Computed values

compound & symmetry & case & theory & remark & result \\
\hline
Ca2TiO3 & P63/mmc & - & r²SCAN & - & maximum local magnetic moment 0.46 μ_B; μ$_{0M}$ 0.00 T; energy by which FM order is favored over the best competing order -5.8 meV per magnetic atom \\
ClSTl$_3$ & C2/m, monoclinic & - & LDA & - & calculated energy gap between occupied and unoccupied states 0.131 eV \\
YCu4P2 & P42/mnm & - & r²SCAN & - & colour parameter L* 72; redness (a*) -3; b* coordinate in CIELAB colour space -7; chroma C* 8 \\
Pm-3m PrCd(100) on Fm-3m TaN(100) & - & - & r2SCAN+rVV10 & - & work of separation (WoS) 2.11 J m⁻²; shortest nearest-neighbor distance across the interface 2.41 Å; ΔΦ (PrCd relative to TaN) -0.300 eV \\
N$_8$O$_6$P$_6$Yb$_3$ & P$\bar{3}$, trigonal & - & r²SCAN & - & formation energy relative to the convex hull 20 meV atom⁻¹; cohesive energy E$_c$ 5.22 eV/atom; ρ 5.75 g/cm3; heat of formation with spin-orbit effects included -1.652 eV/atom \\
Cu$_2$PdZr & Cmcm, orthorhombic & - & r²SCAN & - & ρλ along the worst axis 29.9 ×10⁻¹⁶ Ω m² \\
Mo(110)/ZnO(11$\bar{2}$0) (wurtzite structure) & - & - & r2SCAN+rVV10 & this method failed a lab check: a work of adhesion's change between two substrates & interfacial cleavage energy 2.41 J m⁻²; work of adhesion W$_{ad}$ (at most 2γ_metal) 2.41 J m⁻²; contact angle 107 degrees \\
ordered In$_{0.5}$Ga$_{2.5}$Sn$_2$ & P4/mmm, tetragonal & 119Sn Mössbauer effect & r²SCAN & - & average isomer shift relative to CaSnO$_3$ or SnO$_2$ 2.74 mm/s \\
ordered In$_{0.5}$Ga$_{0.5}$ & C2/m, monoclinic & - & r²SCAN & - & 450 nm reflectance 84 %; 550 nm reflectance 83 %; 633 nm reflectance 81 %; 650 nm reflectance 80 % \\
ScAl$_3$(110) on MgAl$_2$O$_4$(110) & - & - & r2SCAN+rVV10 & - & shortest nearest-neighbor distance across the interface 2.02 Å; interface dipole -0.02 eV \\
Y3Ag4MnS8 & C2/m & - & r2SCAN shifted to the HSE06 gap & - & principal index of refraction at λ = 589 nm with vibration direction 8° from c 2.41; b-axis refractive index at 589 nm 2.59; principal refractive index at 589 nm (axis close to the bc-plane normal) 2.98 \\
Mn$_2$Te$_3$ & P6$_3$/mcm, hexagonal & - & r²SCAN & - & μ$_{0M}$ 0.72 T; spin polarisation P(E$_F$) 95 % \\
Al$_2$Ca$_2$Hf$_2$O$_9$ & Pbcn, orthorhombic & substitutional N impurity at the O site (N$_{O}$), on the 4c site with fractional coordinates (0, 0.48, 0.25) & r2SCAN with HSE06 band edges & - & unpaired-spin count for q = +1 2; unpaired-spin count for q = 0 1; unpaired-spin count for q = -1 0.00 \\
Ba$_2$F$_2$Te & I4/mmm, tetragonal & electrons in the conduction band & HSE06+SOC & - & S at carrier concentration 1e+18 cm⁻³ and T = 600 K -545 μV K⁻¹; S at carrier concentration 1e+19 cm⁻³ and T = 600 K -348 μV K⁻¹; S at carrier concentration 1e+20 cm⁻³ and T = 600 K -170 μV K⁻¹; S at carrier concentration 1e+21 cm⁻³ and T = 600 K -64 μV K⁻¹ \\
Ca$_5$Pd$_4$ & C2/m, monoclinic & - & r²SCAN & - & interband part of Im ε(ω) at a photon energy of 0.5 eV 58; interband part of Im ε(ω) at a photon energy of 0.75 eV 39; interband part of Im ε(ω) at a photon energy of 1 eV 29; interband part of Im ε(ω) at a photon energy of 1.25 eV 25; interband part of Im ε(ω) at a photon energy of 1.5 eV 17; interband part of Im ε(ω) at a photon energy of 2 eV 8.9 \\
AgAu$_3$ & Pmm2, orthorhombic & - & r2SCAN+rVV10+SOC & - & ΔE$_f$ -0.04 eV/atom \\
Li4Hg3Pb & P4/mmm & - & r2SCAN+rVV10, with independent particles & - & imaginary part of the film's refractive index at 365 nm 2.87; film n at 365 nm 0.50 \\
CdHgMg$_4$Se$_6$ & P1, triclinic & - & MS0 & doubtful & m$_h$* (harmonic average over directions) 0.570 mₑ \\
ScPdAu & I4mm & - & r²SCAN & - & ΔE$_f$ -0.87 eV/atom \\
4H-Ag & P63/mmc & +2% biaxial strain in the (0001) plane & PET-OMAD-S (machine-learned potential) & - & lowest Γ-point phonon frequency excluding acoustic modes (imaginary reported as negative) 63.46 cm-1 \\
B$_2$Cu$_3$H$_3$O$_{15}$P$_3$ & Cc, monoclinic & - & r²SCAN & - & conduction-band effective mass 7.70 mₑ \\
Ge$_2$IrLa$_8$ & C2/m, monoclinic & - & r²SCAN & - & number of 5d electrons per lanthanum atom in filled states 2.1; centre of gravity of the occupied La 5d states with respect to the Fermi energy -1.43 eV; number of 4f electrons per lanthanum atom in filled states 0.1; centre of gravity of the occupied La 4f states with respect to the Fermi energy -1.31 eV; number of 5d electrons per iridium atom in filled states 7.9; centre of gravity of the occupied Ir 5d states with respect to the Fermi energy -2.85 eV \\
F$_4$MnO$_2$ & P$\bar{1}$, triclinic & - & r2SCAN+rVV10 & has imaginary modes; without LO-TO splitting & ω$_{max}$(Γ) 1642 cm-1 \\
MnPdTiZr & P4mm, tetragonal & - & SevenNet-l3i5 (machine-learned potential) & - & volume per atom 16.4 Å^3/atom \\
Ga$_2$S$_2$Te$_2$Zn & P1, triclinic & - & HSE06 & - & calculated bandgap 2.39 eV \\
Cu$_3$F$_7$Na & C2/c, monoclinic & - & r²SCAN & - & m$_e$* at 16° from [10$\bar{1}$] 2.4 mₑ; m$_e$* at 19° from [101] 20 mₑ; effective electron mass in the b direction 20 mₑ \\
V3Te2Se4 & P3m1 & - & r2SCAN+rVV10 & - & slope of ln(magnetic moment) vs. ln(volume) 0.50; bulk modulus 30.6 GPa \\
α-gallium nitride & - & N–Sn defect pair (N$_{i}$–Sn$_{Ga}$) & r²SCAN & - & binding energy of the complex for (Sn$_{Ga}$–N$_{i}$)$^{2+}$ formed from Sn$_{Ga}^{+}$ + N$_{i}^{+}$ (positive = bound) -0.88 eV; binding energy of the complex for (Sn$_{Ga}$–N$_{i}$)$^{+}$ formed from Sn$_{Ga}^{+}$ + N$_{i}^{0}$ (positive = bound) -0.22 eV; binding energy of the complex for (Sn$_{Ga}$–N$_{i}$)$^{0}$ formed from Sn$_{Ga}^{+}$ + N$_{i}^{-}$ (positive = bound) 0.59 eV \\
InMg$_3$N$_{12}$S$_6$Ti$_{12}$ & P$\bar{3}$1m, trigonal & - & r²SCAN & - & volume per atom 12.7 Å^3/atom \\
KCeGaS4 & P21/m & - & r2SCAN+rVV10 & - & formation energy relative to the convex hull 79 meV atom⁻¹; cohesive energy E$_c$ 4.47 eV/atom; ρ 3.63 g/cm3 \\
wurtzite AlN & P63mc & Y on Al's site & r2SCAN with HSE06 band edges & - & trap level E$_t$ − E$_v$ (+/0) 0.48 eV; trap depth E$_c$ − E$_t$ (+/0) 5.11 eV \\
Al2SbP & P-4m2 & - & r2SCAN+rVV10 & - & aluminum electric field gradient (V$_{zz}$) 0.20 ×10²¹ V/m²; asymmetry parameter η of the Al EFG tensor 0.01; Al NQCC (absolute value) 0.711 MHz; highest zero-field quadrupole resonance frequency of the Al nuclei 0.213 MHz; antimony electric field gradient (V$_{zz}$) 5.90 ×10²¹ V/m²; asymmetry parameter η of the Sb EFG tensor 0.00 \\